Calculations on holes in Ba3SrNb2O9 [P6_3/mmc, no. 194] with HSE06 with spin–orbit coupling yield a (PF/τ)_max (300 K) of 6.4 ×10¹⁰ W/(m K² s), a (PF/τ)_max (600 K) of 13 ×10¹⁰ W/(m K² s) and a (PF/τ)_max (900 K) of 18 ×10¹⁰ W/(m K² s).

With r2SCAN with HSE06 band edges, we obtain for crystalline HfZrN2 on amorphous HfO2 with 2 O/nm² between them (remark: a learned potential made the glass; doubtful) a p-type Schottky barrier height of 3.951 eV.

With SCAN+rVV10, we obtain for Al2BPAs2 [P3m1, no. 156] a hole conductivity effective mass (directional harmonic mean) of 0.271 mₑ.

Calculations on VTe4 [P4/mcc, no. 124] with DFT-HSE06 yield a calculated VBM–CBM gap of 0.24 eV.

With DFT-r2SCAN, we obtain for W8Ru [I4/mmm] an electronic density of states at the Fermi level N(EF) of 0.69 per eV per atom.

Calculations on BaSc4O6 [Cmcm] with DFT-r2SCAN yield an unscreened free-carrier plasma energy ħω_p of 2.71 eV, a minimum Drude plasma frequency over polarization directions of 1.56 eV, a lowest bulk plasmon energy of 2.18 eV, a photon-energy span of the clear window above the plasmon of 2.99 eV, a plasmonic FOM (−Re ε/Im ε) at 633 nm of 0.12 and a solar-weighted absorptance of an optically thick sample of 59 %.

With r2SCAN+rVV10, we obtain for NiAs-type MgPo a calculated minimum vertical gap between the valence and conduction bands of 0.99 eV.

Calculations on Ba6Ni2S3O5 [C2, no. 5] with DFT-HSE06 yield a magnetic moment per atom of 0.25 Bohr magnetons per atom.

Calculations on MgTlF3 [Pm-3m] (at 2 GPa) with DFT-r2SCAN yield a lowest zone-center optical phonon frequency (negative if imaginary) of 106.4 1/cm, a one-third of the trace of the high-frequency dielectric tensor of 3.098, a n∞ (orientational average) of 1.760 and a ne − no of 0.000.

With DFT-r2SCAN, we obtain for Th2B2C3 [Pnnm, no. 58] an average vibrational frequency of the thorium atoms of 112 1/cm, an average vibrational frequency of the boron atoms of 615 1/cm and an average vibrational frequency of the carbon atoms of 543 1/cm.

Calculations on RbKCoBr4 [P2_1/m, no. 11] with r2SCAN+U+rVV10 yield an E(VB) − E(VB−1) in the spin channel of the valence-band maximum of 0.00 eV.

Calculations on ReGaGe [P4/nmm] with r2SCAN+rVV10 yield a shear modulus of 157 GPa and an E of 377 GPa.

With r2SCAN+U, we obtain for Fe3(P2O7)2 [P2_1/c, no. 14] a calculated VBM–CBM gap of 1.01 eV.

With DFT-r2SCAN, we obtain for Sc4Ni2RhIn [R-3m, no. 166] an average volume per atom of 17.6 A^3/atom.

With DFT-r2SCAN, we obtain for Dy6Zn23 [Fm-3m] an electron count per formula unit in the interstitial region of 0.25.

With r2SCAN+rVV10 with HSE06 band edges, we obtain for a fluorite-type PtIn2(110)/monoclinic Cu2SiS3(010) stack, lattice match 2 (remark: this method failed a lab check: a barrier's change between two metals on one substrate) an n-type Schottky barrier height of 1.44 eV and a p-type Schottky barrier height of 1.07 eV.